## Ge3SeTe2 (P-3m1)
DFT-PBEsol results
volume per atom: 24.2 Å³/atom

## NbRh6Ga5 (Immm)
DFT-r2SCAN results
bare plasma frequency ωpl: 3.52 eV
square root of the mean-square Fermi velocity: 4.43 ×10⁵ m/s
ρ0λ product: 18.6 ×10⁻¹⁶ Ω m²
smallest intraband plasma frequency: 1.65 eV
maximum plasma frequency: 5.13 eV
resistivity–mean free path product along the best axis: 9.10 ×10⁻¹⁶ Ω m²

## CaCrP2O7 (P-1)
r2SCAN+U results
E_VBM − E_VBM(opposite spin): 2.71 eV
energy separation between the spin-up and spin-down conduction band minima: 1.17 eV

## SrMgZnF6 (P-31c)
DFT-r2SCAN results
Vzz(Sr): -2.64 ×10²¹ V/m²
EFG asymmetry parameter η at the Sr site: 0.00
absolute value of the nuclear quadrupole coupling constant of strontium: 19.4 MHz
highest nuclear quadrupole resonance frequency of strontium: 3.24 MHz
Vzz(Mg): 0.21 ×10²¹ V/m²
EFG asymmetry parameter η at the Mg site: 0.00

## zirconium germanide Zr5Ge4 (P41212, No. 92), (110) facet
DFT-r2SCAN results
surface energy σ: 1.65 J m-2

## Ga3Ir2NiZr2Hf (Amm2, No. 38)
DFT-r2SCAN results
5d orbital population per Hf atom (occupied states): 3.0
band center ε_5d − EF of occupied Hf states: -2.92 eV
4d orbital population per Zr atom (occupied states): 3.0
band center ε_4d − EF of occupied Zr states: -2.72 eV
3d orbital population per Ni atom (occupied states): 8.8
band center ε_3d − EF of occupied Ni states: -2.06 eV

## lutetium tin nitride Lu2SnN (P63/mmc, No. 194)
DFT-r2SCAN results
300 K resistivity of 8-nm-wide square nanowires calculated with the r²SCAN functional: 28.0 micro-ohm cm

## Sr3ZnGa2 (Cmmm)
DFT-r2SCAN results
enthalpy of formation: -0.32 eV/atom